Calculated properties

Within r2SCAN, GaN grown at 750 °C (anion share 1) with Mg at a doping level of 10^15.5 cm⁻³ is found to have an E_F at 300 K of 0.273 eV.

Within r2SCAN, Mg-doped (10^17.8 cm⁻³) cubic GaN alloyed with 9% cubic AlN and grown at 1400 °C with an anion share of 1 is found to have an E_F at 300 K of 0.153 eV.

Within r2SCAN, SnO2 with 15% GeO2, doped with 10^15.4 cm⁻³ N, grown at 600 °C with anion share 1 is found to have an E_F at 300 K of 1.44 eV and a supersaturation Δμ of 3.05 eV.